{"compound": "monoclinic AuPt₄", "space_group": "C2/m", "method": "vdW-DF3-opt1", "unit cell volume [Å³]": 155.9, "number of atoms in the cell": 10}
{"compound": "Ba5Ge2N6", "space_group": "C2/c", "method": "r2SCAN+rVV10", "unit cell volume (52 atoms) [Å³]": 1036, "volume per atom [Å³]": 19.93}
{"compound": "AlInSi2S6", "space_group": "Cm", "method": "r2SCAN+D3(BJ)", "unit cell volume [Å³]": 417.4, "number of formula units Z": 2}
{"compound": "tetragonal Ir₄Ta₄LaBa₃", "space_group": "I4mm", "method": "SG4", "unit cell volume [Å³]": 598.9, "number of formula units Z": 2}
{"compound": "cubic BiRbO₃", "space_group": "Pm3̄m", "method": "PBEsol", "unit cell volume [Å³]": 77.62, "number of formula units Z": 1}
{"compound": "tetragonal CuTaLaSi", "space_group": "P4/nmm", "method": "r2SCAN", "unit cell volume (16 atoms) [Å³]": 324.2}
{"compound": "tetragonal cobaltous sulfide (CoS)", "space_group": "P4/nmm", "method": "PBEsol", "unit cell volume [Å³]": 61.28, "number of atoms in the cell": 4, "volume per atom [Å³]": 15.32}
{"compound": "In4GaBSb6", "space_group": "Cm", "method": "LDA", "unit cell volume [Å³]": 712.4, "number of formula units Z": 2}
{"compound": "orthorhombic Cu₂InSb", "space_group": "Pmmm", "method": "LDA", "unit cell volume [Å³]": 73.98, "number of formula units Z": 1}
{"compound": "Ba2PBr", "space_group": "R-3m", "method": "HSE06", "unit cell volume (hexagonal axes, Z = 3) [Å³]": 450.8}
{"compound": "monoclinic Ga₃AgPtPd₃La₂", "space_group": "Cm", "method": "PET-OMat-S (machine-learned potential)", "unit cell volume (Z = 4) [Å³]": 809.4, "volume per atom [Å³]": 20.24}
{"compound": "B20 manganese silicide", "method": "PBEsol", "unit cell volume [Å³]": 89.35, "number of formula units Z": 4}
{"compound": "rhombohedral FeTl₂BiO₆", "space_group": "R3", "method": "MACE-MPA-0 (machine-learned potential)", "remark": "not the ground state", "unit cell volume (hexagonal axes, 30 atoms) [Å³]": 428.6}
{"compound": "D03 AlCu₃", "method": "LAK", "unit cell volume [Å³]": 201.7, "number of formula units Z": 4}
{"compound": "L21 GaMnCo₂", "method": "PBEsol", "unit cell volume [Å³]": 180.9, "number of atoms in the cell": 16}
{"compound": "orthorhombic GeSi₃O₈", "space_group": "Immm", "method": "r2SCAN", "unit cell volume [Å³]": 195.9, "number of atoms in the cell": 24}